First-principles data

monoclinic Cu2Mg5F12 [C2/m] by r2SCAN+rVV10 → net magnetic moment per formula unit 0.00 μB
tetragonal CrCoNi2 [P4/mmm] by MS-PBEl (remark: another spin order may be lower) → magnetic moment 3.73 μB per formula unit
hexagonal NbCrP [P-62m] by DFT (r2SCAN) → magnetic moment 0.00 μB per formula unit
hexagonal NbNi3 [P63/mmc] by DFT (PBEsol) → magnetic moment 0.00 μB per formula unit
rhombohedral Ca2Hg5Cd5O10(OH)2Cl2 [R3m] by HSE06+D3 → magnetic moment per formula unit 0.00 μB
orthorhombic PtAuPb [Cmcm] by DFT (r2SCAN) → magnetic moment per formula unit 0.00 μB
monoclinic Cs4IrO4 [C2/m] by PBEsol+SOC (remark: other calculations of this phase find no net moment) → magnetic moment 2.55 μB per formula unit
tetragonal KInTe2 [I4/mcm] by r2SCANh → net magnetic moment per formula unit 0.00 μB
Hf3S4 [Pm-3m] by DFT (r2SCAN) → total magnetic moment 0.00 μB/formula unit
monoclinic Rh4Bi2SbAs [Pm] by DFT (r2SCAN) → net moment 0.00 μB per formula unit
monoclinic PbZrO4 [P2/c] by DFT (r2SCAN) → net magnetic moment 0.00 μB/formula unit
Mo3CoP4 [P-6m2] by r2SCAN+rVV10 → net magnetic moment 0.00 μB per formula unit
TiBiS2 [P-6m2] by r2SCAN-L (remark: another spin order may be lower) → net moment per formula unit 0.92 μB
hexagonal Zr6FeTe2 [P-62m] by DFT (r2SCAN) → net moment 1.31 μB/formula unit
tetragonal Ba2RhPtN [P4/mmm] by r2SCAN+rVV10 → magnetic moment 0.00 μB/formula unit
tetragonal MnSiAl [P42/mmc] by HSE12s (remark: another spin order may be lower) → net moment 3.54 μB/formula unit
rhombohedral TiTa3CoOs3Sb4 [R3m] by DFT (r2SCAN) → total magnetic moment 0.00 μB/formula unit
triclinic RuSi4P4 [P1] by DFT (r2SCAN) → magnetic moment 0.00 μB/formula unit
orthorhombic BiScO4 [Pca21] by r2SCAN+rVV10 → net moment per formula unit 0.00 μB
rhombohedral Mg8Ti2CO9 [R-3m] by DFT (r2SCAN) → net magnetic moment per formula unit 0.00 μB
C28H2O10N28S4 [P-1] by HSE06+D3 → total magnetic moment 0.00 μB per formula unit
BaRuSbF [P4/mmm] by DFT (r2SCAN) → net magnetic moment per formula unit 0.00 μB
Rb2UO2Cl4 [C2/m] by DFT (r2SCAN) → magnetic moment 0.00 μB per formula unit
Cs2Zn3NpF12 [R-3m] by DFT (r2SCAN) → total spin moment 3.00 μB per formula unit